* Mg8Mn3O11 in R-3m, no. 166, at 600 K: r2SCAN+U κ_lat (a axis) 6.8 W/(m K), lattice thermal conductivity along [010] 6.8 W/(m K), lattice thermal conductivity along the c axis 4.5 W/(m K)
* iron diboride in Pnma, no. 62, at 600 K: r2SCAN κ_lat (a axis) 21 W/(m K), lattice thermal conductivity along [010] 24 W/(m K), lattice thermal conductivity along the c axis 21 W/(m K)
* Cd2(SeO3)F2 in Pnma, at 300 K: r2SCAN κ_lat (a axis) 1.8 W/(m K), lattice thermal conductivity along [010] 2.2 W/(m K), lattice thermal conductivity along the c axis 1.6 W/(m K)
* Mn2VO3(PO4) in Cm, at 300 K: r2SCAN+U κ_lat (a axis) 2.2 W/(m K), lattice thermal conductivity along [010] 2.6 W/(m K), lattice thermal conductivity along the c axis 3.0 W/(m K)
* LiFeGe2O6 in C2/c, at 300 K: r2SCAN+U κ_L 6.0 W/(m K), κ_L (isotopically pure) 6.0 W/(m K), polycrystalline lattice thermal conductivity (100 nm grain size) 4.2 W/(m K), lattice heat diffusivity 2.2 mm²/s, heat capacity at constant volume (C_v) 2.77 MJ/(m³ K), heat-capacity-weighted anharmonic linewidth (% of frequency) 2.5
* Rh2Se4Zn in Fd-3m, no. 227, at 600 K: r2SCAN κ_L 6.7 W/(m K), κ_L (isotopically pure) 6.8 W/(m K), polycrystalline lattice thermal conductivity (100 nm grain size) 3.8 W/(m K), lattice heat diffusivity 3.4 mm²/s, heat capacity at constant volume (C_v) 2.00 MJ/(m³ K), heat-capacity-weighted anharmonic linewidth (% of frequency) 1.6
* FeO10P2Ti2 in P2_1/c, no. 14, at 600 K: r2SCAN+U κ_lat (a axis) 2.3 W/(m K), lattice thermal conductivity along [010] 2.4 W/(m K), lattice thermal conductivity along the c axis 2.0 W/(m K)
* Cs2PtC2 in P-3m1, at 300 K: r2SCAN κ_lat (a axis) 1.1 W/(m K), lattice thermal conductivity along [010] 1.1 W/(m K), lattice thermal conductivity along the c axis 15 W/(m K)
* Al2Fe in Fddd, no. 70, at 600 K: r2SCAN κ_L 7.4 W/(m K), κ_L (isotopically pure) 7.4 W/(m K), polycrystalline lattice thermal conductivity (100 nm grain size) 6.3 W/(m K), lattice heat diffusivity 2.4 mm²/s, heat capacity at constant volume (C_v) 3.05 MJ/(m³ K), heat-capacity-weighted anharmonic linewidth (% of frequency) 1.8
* O3SnTa in C2, no. 5, at 300 K: r2SCAN κ_L 3.4 W/(m K), κ_L (isotopically pure) 3.4 W/(m K), polycrystalline lattice thermal conductivity (100 nm grain size) 2.5 W/(m K), lattice heat diffusivity 1.7 mm²/s, heat capacity at constant volume (C_v) 1.94 MJ/(m³ K), heat-capacity-weighted anharmonic linewidth (% of frequency) 2.9
* Ba3C5F2La2O15 in C2/m, no. 12, at 300 K: r2SCAN κ_L 1.0 W/(m K), κ_L (isotopically pure) 1.0 W/(m K), polycrystalline lattice thermal conductivity (100 nm grain size) 0.92 W/(m K), lattice heat diffusivity 0.48 mm²/s, heat capacity at constant volume (C_v) 2.08 MJ/(m³ K)
* Ba2CuO6W in I4/mmm, no. 139, at 600 K: r2SCAN κ_L 2.6 W/(m K), κ_L (isotopically pure) 2.6 W/(m K), polycrystalline lattice thermal conductivity (100 nm grain size) 2.3 W/(m K), lattice heat diffusivity 0.91 mm²/s, heat capacity at constant volume (C_v) 2.89 MJ/(m³ K), heat-capacity-weighted anharmonic linewidth (% of frequency) 4.9
* BaMg2Se3 in Immm, no. 71, at 600 K: r2SCAN+rVV10 κ_lat (a axis) 1.1 W/(m K), lattice thermal conductivity along [010] 1.6 W/(m K), lattice thermal conductivity along the c axis 0.91 W/(m K)
* NdTa7O19 in P-6c2, at 300 K: r2SCAN κ_L 2.1 W/(m K), κ_L (isotopically pure) 2.1 W/(m K), polycrystalline lattice thermal conductivity (100 nm grain size) 1.6 W/(m K), lattice heat diffusivity 0.84 mm²/s, heat capacity at constant volume (C_v) 2.49 MJ/(m³ K)
* ErKTe2 in R-3m, no. 166, at 300 K: r2SCAN+rVV10 κ_lat (a axis) 3.7 W/(m K), lattice thermal conductivity along [010] 3.7 W/(m K), lattice thermal conductivity along the c axis 2.0 W/(m K)
* CrP2S7 in C2, no. 5, at 300 K: r2SCAN+rVV10 (remark: metallic, and in good metals electrons carry most of the heat; the lattice part leaves out scattering by electrons, so may be too high) κ_lat (a axis) 1.7 W/(m K)
* samarium manganite in Pnma, no. 62, at 600 K: r2SCAN+U κ_L 3.4 W/(m K), κ_L (isotopically pure) 3.4 W/(m K), polycrystalline lattice thermal conductivity (100 nm grain size) 2.8 W/(m K), lattice heat diffusivity 1.0 mm²/s, heat capacity at constant volume (C_v) 3.30 MJ/(m³ K), heat-capacity-weighted anharmonic linewidth (% of frequency) 4.0
* CuMgP2O7 in P-1, at 300 K: r2SCAN κ_L 4.9 W/(m K), κ_L (isotopically pure) 4.9 W/(m K), polycrystalline lattice thermal conductivity (100 nm grain size) 3.5 W/(m K), lattice heat diffusivity 1.9 mm²/s, heat capacity at constant volume (C_v) 2.50 MJ/(m³ K), heat-capacity-weighted anharmonic linewidth (% of frequency) 1.9
* chalcopyrite zinc tin diphosphide, at 600 K: r2SCAN κ_lat (a axis) 16 W/(m K), lattice thermal conductivity along [010] 16 W/(m K), lattice thermal conductivity along the c axis 17 W/(m K)
* LaGeS3 in P21/c, at 300 K: r2SCAN κ_L 1.4 W/(m K), κ_L (isotopically pure) 1.4 W/(m K), polycrystalline lattice thermal conductivity (100 nm grain size) 1.0 W/(m K), lattice heat diffusivity 0.89 mm²/s, heat capacity at constant volume (C_v) 1.56 MJ/(m³ K), heat-capacity-weighted anharmonic linewidth (% of frequency) 2.6
* P3ScSr3 in Pnma, no. 62, at 300 K: r2SCAN+rVV10 κ_lat (a axis) 1.5 W/(m K), lattice thermal conductivity along [010] 3.2 W/(m K), lattice thermal conductivity along the c axis 2.0 W/(m K)
* SbSrZn in C2/m, no. 12, at 300 K: r2SCAN+rVV10 κ_lat (a axis) 3.0 W/(m K), lattice thermal conductivity along [010] 2.4 W/(m K), lattice thermal conductivity along the c axis 1.6 W/(m K)
* Ag2CuTaTe4 in P-42m, no. 111, at 300 K: r2SCAN+rVV10 κ_L 2.8 W/(m K), κ_L (isotopically pure) 2.9 W/(m K), polycrystalline lattice thermal conductivity (100 nm grain size) 1.3 W/(m K), lattice heat diffusivity 2.1 mm²/s, heat capacity at constant volume (C_v) 1.35 MJ/(m³ K), heat-capacity-weighted anharmonic linewidth (% of frequency) 1.9
* orthorhombic perovskite strontium tin oxide in Pnma, no. 62, at 600 K: r2SCAN κ_lat (a axis) 2.7 W/(m K), lattice thermal conductivity along [010] 2.7 W/(m K), lattice thermal conductivity along the c axis 2.6 W/(m K)
* Mn2Te6Ti in C2/m, no. 12, at 300 K: r2SCAN+rVV10 (remark: metallic, and in good metals electrons carry most of the heat; the lattice part leaves out scattering by electrons, so may be too high) κ_L 2.9 W/(m K), κ_L (isotopically pure) 3.0 W/(m K), polycrystalline lattice thermal conductivity (100 nm grain size) 2.1 W/(m K), lattice heat diffusivity 2.0 mm²/s, heat capacity at constant volume (C_v) 1.45 MJ/(m³ K), heat-capacity-weighted anharmonic linewidth (% of frequency) 1.7
* samarium orthoniobate in C2/c, no. 15, at 300 K: r2SCAN κ_lat (a axis) 4.4 W/(m K), lattice thermal conductivity along [010] 3.4 W/(m K), lattice thermal conductivity along the c axis 4.5 W/(m K)
* AuCuS2Se2 in P2_1/m, no. 11, at 600 K: r2SCAN κ_lat (a axis) 1.2 W/(m K), lattice thermal conductivity along [010] 2.7 W/(m K), lattice thermal conductivity along the c axis 3.1 W/(m K)
* nickel(II) stannate in R-3, no. 148, at 600 K: r2SCAN+U κ_L 6.3 W/(m K), κ_L (isotopically pure) 6.3 W/(m K), polycrystalline lattice thermal conductivity (100 nm grain size) 4.1 W/(m K), lattice heat diffusivity 1.8 mm²/s, heat capacity at constant volume (C_v) 3.45 MJ/(m³ K), heat-capacity-weighted anharmonic linewidth (% of frequency) 3.2
* CaClFeO2 in C2/m, no. 12, at 600 K: r2SCAN+U κ_L 2.6 W/(m K), κ_L (isotopically pure) 2.6 W/(m K), polycrystalline lattice thermal conductivity (100 nm grain size) 2.2 W/(m K), lattice heat diffusivity 1.1 mm²/s, heat capacity at constant volume (C_v) 2.42 MJ/(m³ K), heat-capacity-weighted anharmonic linewidth (% of frequency) 4.6
* bismuth(III) phosphate in P2_1/m, no. 11, at 300 K: r2SCAN κ_L 3.3 W/(m K), κ_L (isotopically pure) 3.3 W/(m K), polycrystalline lattice thermal conductivity (100 nm grain size) 2.5 W/(m K), lattice heat diffusivity 1.6 mm²/s, heat capacity at constant volume (C_v) 2.11 MJ/(m³ K), heat-capacity-weighted anharmonic linewidth (% of frequency) 3.3
* Ta4Rh5Sb5 in I-4, at 600 K: r2SCAN κ_L 5.8 W/(m K), κ_L (isotopically pure) 5.8 W/(m K), polycrystalline lattice thermal conductivity (100 nm grain size) 3.5 W/(m K), lattice heat diffusivity 2.9 mm²/s, heat capacity at constant volume (C_v) 1.98 MJ/(m³ K), heat-capacity-weighted anharmonic linewidth (% of frequency) 1.1
* CaMgP2Sr in Cmc2_1, no. 36, at 300 K: r2SCAN+rVV10 κ_lat (a axis) 4.5 W/(m K), lattice thermal conductivity along [010] 2.6 W/(m K), lattice thermal conductivity along the c axis 3.3 W/(m K)